Crystal; Symmetry; System; Theory; Remark; Result
Sc3HfRu4; R-3m, no. 166; -; r2SCAN; -; N(E_F) 0.62 per eV per atom
YGaH4F2; I4/mmm, no. 139; -; SevenNet-0 (machine-learned potential); -; lowest q = 0 optical phonon frequency ν_opt (minus sign if imaginary) -364.1 cm⁻¹
SrNiGa; C2/m; -; r2SCAN; -; calculated electronic band gap 0.00 eV
LaMg2NbN4; Pmn21; La vacancy, in the growth that favours it most; r²SCAN with HSE06 band edges; further charges may be stable; ΔH_f (E_F = E_VBM + E_g/2) 5.61 eV
P63/mmc Ti2InN(10-10) on I-42m Cu2CdSnTe4(101); -; -; r²SCAN+rVV10; this method failed a lab check: work of separation; work of separation per unit area 1.36 J/m²
Ca2MnGaS5; Cmc21, no. 36; -; HSE06; -; calculated direct gap E_g^dir 0.83 eV
IrPtGe4; I41/amd, no. 141; (110)-oriented surface, 8.4 Å thick film; r²SCAN-L; -; workfunction 4.75 eV
SrCa2SnN; P4/mmm; -; r²SCAN+rVV10; -; "worst-axis resistivity scaling figure of merit ρ_0 × λ 62.2 ×10⁻¹⁶ Ω m²; spin polarization of the current -6 %"
defect chalcopyrite zinc aluminum telluride; -; In incorporated on the Zn sublattice, in the growth environment that most promotes this defect; r²SCAN+rVV10 with HSE06 band edges; further charges may be stable; ΔH_f (E_F = E_VBM + E_g/2) 0.26 eV
LaPtPb2Si; I4mm, no. 107; -; rev-vdW-DF2; -; formation energy -0.34 eV atom⁻¹
Cr2ZrO8; P-3m1, no. 164; -; r²SCAN+rVV10 and r²SCAN; -; mean energy of the longitudinal polar phonons 69 meV
Zr3Te; -; slab cut parallel to the (110) plane, thickness ≈ 10 Å; PBEsol; -; workfunction 3.88 eV
Cu2InAlSe4; I-42m, no. 121; electron carriers; HSE06+SOC; -; "(S²σ/τ)_max at T = 300 K 1.4 ×10¹⁰ W/(m K² s); (S²σ/τ)_max at T = 600 K 5.4 ×10¹⁰ W/(m K² s); (S²σ/τ)_max at T = 900 K 14 ×10¹⁰ W/(m K² s)"
Zr2Ni3Sn2; R3m, no. 160; neutral missing Zr atom (11-fold site), relative to the pure elements, supercell of 28 atoms; PET-OMAD-S (machine-learned potential); -; formation energy E_f 2.74 eV
TiTaGe; P-62m, no. 189; -; r2SCAN; -; bulk modulus K 180 GPa
Dy3S2Cl5; Pnma; at 300 K; r2SCAN; -; "lattice thermal conductivity (k_L) 0.97 W/(m·K); lattice thermal conductivity without isotope scattering 0.98 W/(m·K); lattice thermal conductivity including grain-boundary scattering (100 nm grains) 0.84 W/(m·K); thermal diffusivity α (lattice only) 0.58 mm²/s; constant-volume volumetric heat capacity ρc_v 1.67 MJ/(m³ K); heat-capacity-weighted anharmonic linewidth-to-frequency ratio in percent 3.7"
As2SeS2; P21/c, no. 14; -; r²SCAN+rVV10 and r²SCAN; -; mean energy of the longitudinal polar phonons 26 meV
Cu2AlInBr8; C2; 1 + 1 superlattice; revTPSS; -; calculated electronic band gap 1.65 eV
cuspidine (Ca4Si2O7F2); -; H at an interstitial site, in the growth environment that most promotes this defect; r²SCAN with HSE06 band edges; -; "formation energy (charge +1, Fermi level at VBM) -2.04 eV; formation energy (charge 0, Fermi level at VBM) 3.09 eV; formation energy (charge -1, Fermi level at VBM) 6.29 eV"
KZr2AsS2; P-3m1, no. 164; (0001)-oriented surface; r2SCAN; on (0001), next to K and S; r2SCAN dissociative adsorption energy of H2 (adjacent fragments) 1.36 eV
Mg2IrZn3; R-3m, no. 166; -; r2SCAN; -; formation energy -0.39 eV atom⁻¹
amorphous Si72Al28 oxide; -; -; r²SCAN+rVV10; "a learned potential made the glass; this method failed its lab check; its conductivities tend to be low"; thermal conductivity (Allen-Feldman, 600 K) 1.14 W/(m·K)
LiHgZn2F8; Cmmm, no. 65; -; r²SCAN shifted to the HSE06 gap; -; "n_a(589 nm) 1.30; n (E ∥ b, λ = 589 nm) 1.56; refractive index n in the crystallographic c direction at λ = 589 nm 3.58"
Co3Ni; R-3m; -; r2SCAN; -; main component V_zz of the EFG tensor at Ni -0.01 ×10²¹ V/m²
BiZrGe2O8; I-4m2, no. 119; -; r2SCAN; -; "unscreened free-electron (Drude) plasma energy 2.40 eV; minimum unscreened plasma energy over polarizations 0.31 eV; lowest plasmon energy 1.29 eV; threshold photon energy ħω_ib for interband absorption 1.84 eV; width of the transparent region above the plasmon frequency 0.56 eV; solar absorptivity of the opaque material 76 %"
CdCu2O3; Cmmm, no. 65; -; PBEsol; -; electronic DOS in a window of about ±0.2 eV centered on the Fermi energy 0.316 states/eV per atom
U2OsAl3; P63/mmc, no. 194; -; r2SCAN; -; "elastic constant C11 184 GPa; elastic constant C12 63.0 GPa; elastic constant C13 71.8 GPa; elastic constant C33 230 GPa; elastic constant C44 85.9 GPa"
BeSc2SiN4; I-42m, no. 121; at the lattice parameters of BeAl2SiN4; mBJ; -; electron effective mass m* 0.53 m₀
tetragonal SrZrO3; I4/mcm; at 12 GPa; DD-r²SCANH; -; calculated electronic band gap 6.30 eV
δ-lanthanum metaborate; -; -; r2SCAN; -; "shear elastic modulus 112 GPa; elastic modulus 279 GPa"
YCoRu; Imma, no. 74; -; r²SCAN+SOC; -; m_orb(Co) for M ∥ b 0.074 μ_B
Rb2K2F5; Cmce, no. 64; -; r2SCAN; -; F-2p N(E_F) per eV per F atom 2.08